Calculated properties

compound  symmetry  functional  remark  net moment per formula unit [μB]
LaIr  Cmcm, #63  r²SCAN+rVV10  -  0.00
NaErCl4  P2/c  TASK  other calculations of this phase find no net moment  3.0
Hf2VS2Se4  P-3m1  rVV10  another spin order may be lower  1.05
ScCuSi  Pnma, #62  r2SCAN meta-GGA  -  0.00
CaV2P2O10  Fdd2  PBE+U  -  2.00
Er5Co2Te2  Cmcm, #63  r²SCAN+rVV10  4f moments left out; the magnetic order is undecided  0.07
Cs10Hf5O2F30  C2/m  r²SCAN+rVV10  -  0.00
La2ZnGeC6  P-6m2, #187  r2SCAN meta-GGA  -  0.00